MoTi3Se6 [R-3]; PBEsol+DMFT; calculated band gap 0.00 eV